crystal; symmetry; system; method; remark; result
magnesium silicon diphosphide; Pna2_1; Si_Mg defect; r2SCAN with HSE06 band edges; further charges may be stable; "unpaired electron count at charge +2 0.00; unpaired electron count at charge +1 1; unpaired electron count at charge 0 0.00"
m-zirconium oxide; -; Ni_i defect; r2SCAN with HSE06 band edges; further charges may be stable; "unpaired electron count at charge +3 1; unpaired electron count at charge +2 0.00; unpaired electron count at charge +1 1; unpaired electron count at charge 0 0.00"
lead uranate; Pbcm; U_Pb defect; r2SCAN with HSE06 band edges; further charges may be stable; "unpaired electron count at charge +4 0.00; unpaired electron count at charge +3 1; unpaired electron count at charge +2 2; unpaired electron count at charge +1 3; unpaired electron count at charge -1 5; unpaired electron count at charge -2 6"
Ga3CuAs2Te2; P-4m2; Eu_Cu defect; r2SCAN+rVV10 with HSE06 band edges; further charges may be stable; unpaired electron count at charge +1 7
Bi2S6O21; P-1; F on O's site, site 2i at 0.26 0.72 0.44; r2SCAN with HSE06 band edges; -; "unpaired electron count at charge +1 0.00; unpaired electron count at charge 0 1; unpaired electron count at charge -1 0.00"
gallium trifluoride; R-3c; Mg_Ga defect; r2SCAN with HSE06 band edges; further charges may be stable; "unpaired electron count at charge 0 1; unpaired electron count at charge -1 0.00"
SrCaTeSe; R3m; F on Te's site; r2SCAN+rVV10 with HSE06 band edges; -; "unpaired electron count at charge +1 0.00; unpaired electron count at charge 0 1"
Sr2O(CN2); R-3m; Li on Sr's site; r2SCAN with HSE06 band edges; further charges may be stable; "unpaired electron count at charge 0 1; unpaired electron count at charge -1 0.00"
Bi2ErO4Cl; P4/mmm; N_O defect; r2SCAN with HSE06 band edges; -; "unpaired electron count at charge +3 2; unpaired electron count at charge +2 1; unpaired electron count at charge +1 0.00; unpaired electron count at charge 0 1; unpaired electron count at charge -1 0.00"
Ga2TeSe2; I41md; Se vacancy; r2SCAN+rVV10 with HSE06 band edges; -; "unpaired electron count at charge +2 0.00; unpaired electron count at charge 0 0.00; unpaired electron count at charge -1 1; unpaired electron count at charge -2 0.00"
SnNb2O6; C2/c; interstitial Nb; r2SCAN with HSE06 band edges; further charges may be stable; "unpaired electron count at charge +5 0.00; unpaired electron count at charge +3 0.00; unpaired electron count at charge +2 1; unpaired electron count at charge +1 0.00; unpaired electron count at charge 0 1"
PdNa2O2; Immm; V_Na defect; r2SCAN with HSE06 band edges; further charges may be stable; "unpaired electron count at charge 0 1; unpaired electron count at charge -1 0.00"
HfSnSi2O7; C2; F on O's site, site 4c at 0.14 0.19 0.26; r2SCAN with HSE06 band edges; -; "unpaired electron count at charge +1 0.00; unpaired electron count at charge 0 1; unpaired electron count at charge -1 0.00"
KPt2S3; R-3m; Pt vacancy, site 9e at 0.5 0 0; r2SCAN with HSE06 band edges; further charges may be stable; "unpaired electron count at charge +2 0.00; unpaired electron count at charge +1 1; unpaired electron count at charge 0 0.00; unpaired electron count at charge -1 1; unpaired electron count at charge -2 0.00"
GeIrSe; P2_1; N_Se defect, at (0.34, 0.26, 0.94), Wyckoff 2a; r2SCAN with HSE06 band edges; further charges may be stable; "unpaired electron count at charge 0 1; unpaired electron count at charge -1 0.00"
barium pentatitanate; P2_1/c; N_O defect, 4e Wyckoff site, (x, y, z) = (0.48, 0.24, 0.24); r2SCAN with HSE06 band edges; further charges may be stable; "unpaired electron count at charge +3 0.00; unpaired electron count at charge +2 1; unpaired electron count at charge +1 0.00; unpaired electron count at charge -1 0.00"